Computed values

Task: estimate the r²SCAN result for the sodium magnesium hydride Na$_{4}$MgH$_{6}$ (space group Cc, no. 9).
Answer: electron density of states mass 3.7 m_e, effective density of conduction states at 300 K 1.8e+20 per cm³, distance to the next conduction band 0.30 eV, hole mass 5.8 m_e, hole density of states mass 11 m_e and effective density of valence states at 300 K 9.1e+20 per cm³

Task: estimate the r2SCAN+rVV10 result for C$_{15}$H$_{16}$BrNO$_{5}$ (space group P$\bar{1}$, no. 2).
Answer: electron density of states mass 16 m_e, effective density of conduction states at 300 K 1.7e+21 per cm³, distance to the next conduction band 0.07 eV, hole mass 27 m_e, hole density of states mass 9.5 m_e and effective density of valence states at 300 K 7.4e+20 per cm³